We ran PBEsol+DMFT on Li14Mn2O9 (P-3, No. 147) (ε_biax = +3% in the (0001) plane, all other strains zero) and found that its maximum dynamically screened moment of a d shell in the paramagnetic state is 4.777 μ_B and its maximum instantaneous local moment of a d shell is 4.800 μ_B.
When a v_Fe^{×} center (11-fold site) in Fe3GeTe2 (P6_3/mmc, No. 194) (supercell of 36 atoms) is calculated with PBEsol+DMFT, the maximum dynamically screened moment of a d shell in the paramagnetic state is 1.987 μ_B and the maximum instantaneous local moment of a d shell is 2.439 μ_B.
When C10H8Cl2CuI2N2 (P-1, No. 2) is calculated with PBEsol+DMFT, the maximum dynamically screened moment of a d shell in the paramagnetic state is 0.711 μ_B and the maximum instantaneous local moment of a d shell is 0.861 μ_B.
We ran PBEsol+DMFT on Cu2Co2PtNi (P4/mmm) (-0.5% biaxial strain in the (001) plane) and found that its maximum dynamically screened moment of a d shell in the paramagnetic state is 1.456 μ_B, its maximum instantaneous local moment of a d shell is 1.815 μ_B and its mass enhancement m*/m is 4.217.